compound; space group; method; remark; result
IrSiTh; P4/nmm, no. 129; GGA-PBE; -; "unit-cell volume 121.3 Å³; number of atoms in the cell 6; volume per atom 20.21 Å³"
NbVSi; P-62m; r²SCAN; -; unit cell volume (9 atoms) 133.8 Å³
InLa5Ru2; I4/mcm, no. 140; r²SCAN; -; "cell volume V 935.4 Å³; number of atoms in the cell 32"
GeSn3O8; C2/m; GGA-PBEsol; -; "cell volume 275.4 Å³; number of formula units Z 2"
IrV5; Cmmm, no. 65; HSE; -; "volume of the unit cell 155.9 Å³; number of atoms in the cell 12"
Br3H3NP; C2/m, no. 12; r2SCAN+D4; -; "conventional cell volume 650.9 Å³; number of atoms in the cell 32"
rock-salt lead telluride; Fm-3m, no. 225; GGA-PBE; -; unit cell volume (Z = 4) 284.9 Å³
MgScNO; P4/mmm; WC; -; volume of the conventional unit cell (Z = 1) 42.30 Å³
HgMgSSe; R3m, no. 160; r2SCAN+rVV10; -; conventional cell volume (hexagonal axes, 12 atoms) 307.9 Å³
BaN2 (barium pernitride); C2/c, no. 15; r2SCAN+SOC; -; "unit cell volume (12 atoms) 221.5 Å³; volume per atom 18.46 Å³"
AgCuNiTa; I-4m2, no. 119; r²SCAN; -; "unit cell volume 113.1 Å³; number of atoms in the cell 8"
CuHfKS3; Cmcm, no. 63; r2SCAN+rVV10; -; "conventional cell volume 498.7 Å³; number of formula units Z 4"
Li3NpO4; Fmmm, no. 69; SevenNet-l3i5 (machine-learned potential); -; "conventional cell volume 680.0 Å³; number of formula units Z 8"
Al3Pt2; P-3m1, no. 164; LDA; -; "unit cell volume (5 atoms) 78.47 Å³; volume per atom 15.69 Å³"
MgPtSi; Pnma; r²SCAN; -; "conventional cell volume 192.0 Å³; number of atoms in the cell 12"
ThRh2Si2; I4/mmm; rev-vdW-DF2; -; volume of the conventional unit cell (10 atoms) 170.5 Å³
oldhamite (calcium sulfide); -; GGA-PBE; -; "unit-cell volume 188.3 Å³; number of atoms in the cell 8"
Al2Hf; P6/mmm, no. 191; GGA-PBEsol; -; volume of the unit cell (3 atoms) 51.81 Å³
Ge4NiPtY2Zn2; C222, no. 21; r2SCAN+rVV10; -; "cell volume 343.2 Å³; number of formula units Z 2"
Co2GeSiTa8; P422, no. 89; LDA; -; unit cell volume (12 atoms) 184.4 Å³
TaMo2SnS8; P-6m2; LDA; -; "cell volume V (12 atoms) 218.8 Å³; volume per atom 18.23 Å³"
AlGa2N2Sb; Imm2, no. 44; GGA-PBE; -; "unit cell volume 219.7 Å³; number of atoms in the cell 12"
LiMn3NaS4; Fmm2, no. 42; r²SCAN; -; cell volume (36 atoms) 783.4 Å³
IrNiSi; Pnma, no. 62; r²SCAN; -; "unit cell volume 146.0 Å³; number of atoms in the cell 12"
SbSn4Te7; P-3m1, no. 164; vdW-DF3-opt2; -; conventional cell volume (12 atoms) 384.1 Å³
NiAs-type magnesium telluride; P6_3/mmc, no. 194; PBE+D4; -; "conventional cell volume 102.3 Å³; number of atoms in the cell 4; volume per atom 25.57 Å³"
Ag3Hf; P4/nmm, no. 129; GGA-PBEsol; -; "cell volume 143.1 Å³; number of atoms in the cell 8"
C4O2NCl3; P21; r2SCAN+D4; -; "cell volume V 370.8 Å³; number of formula units Z 2; volume per atom 18.54 Å³"
Cd3Mg3S2Te4; P3m1; GGA-PBEsol; -; "cell volume 362.1 Å³; number of formula units Z 1"
Al2Ge2K3Mn5O18; P1, no. 1; r2SCAN+rVV10; -; "conventional cell volume 402.3 Å³; number of atoms in the cell 30"
MnBiS2Cl; Pnma; r²SCAN; not the ground state; "unit cell volume 454.8 Å³; number of formula units Z 4; volume per atom 22.74 Å³"
KBr (potassium bromide); R3m, no. 160; GGA-PBEsol; -; volume of the unit cell (hexagonal axes, Z = 6) 423.1 Å³